DFT results

Calculations on Pt3Ir3GeSi2 (space group P-62m) with PET-OMAD-S (machine-learned potential) yield an enthalpy of formation of -0.29 eV/atom.
Calculations on electrons in the conduction band of tetragonal ordered Ga<sub>0.5</sub>Al<sub>0.5</sub>P (space group P-4m2) with HSE06+SOC yield a Seebeck coefficient α for a doping density of 1e+18/cm³ at 900 K of -659 μV K⁻¹, a Seebeck coefficient α for a doping density of 1e+19/cm³ at 900 K of -461 μV K⁻¹, a Seebeck coefficient α for a doping density of 1e+20/cm³ at 900 K of -269 μV K⁻¹ and a Seebeck coefficient α for a doping density of 1e+21/cm³ at 900 K of -114 μV K⁻¹.